DFT results

r2SCAN shifted to the HSE06 gap predicts that tetragonal Co1 Li1 N2 Sr2 in P4_2/mnm has an ordinary refractive index at 589 nm of 3.24 and a n (E ∥ c, λ = 589 nm) of 3.02.
r2SCAN+rVV10 shifted to the HSE06 gap gives monoclinic C14H20Cl2N2Na2O7S2 in C2 a refractive index for 589 nm light polarised parallel to the b-axis of 1.67, a refractive index at 589 nm at 34° to the c axis of 1.75 and a RI at 589 nm (vibration direction 45° from a) of 1.82.
r2SCAN+rVV10 shifted to the HSE06 gap gives K2NaScBi2 in Ibam a na(589 nm) of 3.13, a refractive index for 589 nm light polarised parallel to the b-axis of 3.21 and a n (E ∥ c, λ = 589 nm) of 4.03.
r2SCAN+rVV10 shifted to the HSE06 gap predicts that monoclinic copper chromium selenophosphate in C2 has a refractive index for 589 nm light polarised parallel to the b-axis of 2.11, a na(589 nm) of 2.50 and a refractive index along c* at a wavelength of 589 nm of 2.54.
r2SCAN shifted to the HSE06 gap predicts that monoclinic Fr1 Ga1 O8 Se2 in C2/m has a na(589 nm) of 1.70, a refractive index for 589 nm light polarised parallel to the b-axis of 1.70 and a refractive index along c* at a wavelength of 589 nm of 1.73.
r2SCAN+rVV10 shifted to the HSE06 gap predicts that monoclinic Fr5 O6 Pu1 in C2/m has a RI at 589 nm (vibration direction 3° from a) of 2.04, a refractive index for 589 nm light polarised parallel to the b-axis of 2.05 and a refractive index at 589 nm approximately along c* of 2.08.
r2SCAN shifted to the HSE06 gap predicts that tetragonal K5 Np1 O8 in I-4 has an ordinary refractive index at 589 nm of 1.90 and a n (E ∥ c, λ = 589 nm) of 2.19.
r2SCAN shifted to the HSE06 gap predicts that Na2LiAsS4 in I-42m has an ordinary refractive index at 589 nm of 2.23 and a n (E ∥ c, λ = 589 nm) of 2.33.
r2SCAN+rVV10 shifted to the HSE06 gap predicts that monoclinic O2 Sb1 Tl1 in C2/c has a refractive index for 589 nm light polarised parallel to the b-axis of 2.32, a RI at 589 nm (vibration direction 12° from a) of 2.47 and a refractive index at 589 nm at 26° to the c axis of 2.52.
r2SCAN+U shifted to the HSE06 gap predicts that rhombohedral F6 Mn1 W1 in R-3 has an ordinary refractive index at 589 nm of 1.60 and a n (E ∥ c, λ = 589 nm) of 1.64.
r2SCAN+rVV10 shifted to the HSE06 gap gives rhombohedral H1 Nb1 S1 Te1 in R3m an ordinary refractive index at 589 nm of 4.28 and a n (E ∥ c, λ = 589 nm) of 3.62.
r2SCAN shifted to the HSE06 gap predicts that monoclinic Cu2 Mn1 S2 Se2 Sn1 in C2 has a refractive index at 589 nm at 12° to the c axis of 3.16, a refractive index for 589 nm light polarised parallel to the b-axis of 3.29 and a RI at 589 nm (vibration direction 15° from a) of 3.50.
r2SCAN+rVV10 shifted to the HSE06 gap gives triclinic Ag2 Ba1 Te2 in P-1 a n(589 nm) at 46° from the b axis of 3.31, a n(589 nm) at 44° from the b axis of 3.51 and a RI at 589 nm (vibration direction 42° from a) of 3.68.
r2SCAN+U shifted to the HSE06 gap gives monoclinic Ba4 Ca1 Cu2 F28 V4 in C2 a refractive index at 589 nm at 43° to the c axis of 1.55, a refractive index for 589 nm light polarised parallel to the b-axis of 1.66 and a RI at 589 nm (vibration direction 41° from a) of 1.68.
r2SCAN+rVV10 shifted to the HSE06 gap gives monoclinic Ce2 Mn1 Rb2 Se6 in C2/m a refractive index for 589 nm light polarised parallel to the b-axis of 2.10, a RI (589 nm, ⊥ bc plane) of 2.29 and a n (E ∥ c, λ = 589 nm) of 2.36.
r2SCAN shifted to the HSE06 gap predicts that monoclinic B5 Ca1 Na1 O9 in P2_1/c has a refractive index along c* at a wavelength of 589 nm of 1.56, a refractive index for 589 nm light polarised parallel to the b-axis of 1.61 and a na(589 nm) of 1.61.
r2SCAN+rVV10 shifted to the HSE06 gap predicts that monoclinic C8H5BrO3 in P2_1/c has a refractive index for 589 nm light polarised parallel to the b-axis of 1.82, a refractive index at 589 nm at 47° to the c axis of 2.06 and a RI at 589 nm (vibration direction 35° from a) of 2.09.
r2SCAN shifted to the HSE06 gap predicts that orthorhombic Cu1 Hf1 In1 S4 in Imma has a na(589 nm) of 3.24, a refractive index for 589 nm light polarised parallel to the b-axis of 3.51 and a n (E ∥ c, λ = 589 nm) of 3.19.
r2SCAN+rVV10 shifted to the HSE06 gap predicts that Cs2ScInBr6 in R-3 has an ordinary refractive index at 589 nm of 2.03 and a n (E ∥ c, λ = 589 nm) of 2.00.
r2SCAN+rVV10 shifted to the HSE06 gap gives K3CeY3Se8 in R-3m an ordinary refractive index at 589 nm of 2.61 and a n (E ∥ c, λ = 589 nm) of 2.26.
r2SCAN+rVV10 shifted to the HSE06 gap predicts that monoclinic C3H6KNO5 in P2_1/c has a refractive index at 589 nm at 11° to the c axis of 1.55, a refractive index for 589 nm light polarised parallel to the b-axis of 1.59 and a RI at 589 nm (vibration direction 26° from a) of 1.63.
r2SCAN shifted to the HSE06 gap gives tetragonal Au1 F8 K5 in I-4 an ordinary refractive index at 589 nm of 1.53 and a n (E ∥ c, λ = 589 nm) of 1.43.
r2SCAN shifted to the HSE06 gap gives rhombohedral zinc metastannate in R-3c an ordinary refractive index at 589 nm of 2.03 and a n (E ∥ c, λ = 589 nm) of 1.99.
r2SCAN+rVV10 shifted to the HSE06 gap predicts that orthorhombic Ge1 Sr3 Te4 in Pmn2_1 has a na(589 nm) of 3.08, a refractive index for 589 nm light polarised parallel to the b-axis of 3.00 and a n (E ∥ c, λ = 589 nm) of 3.00.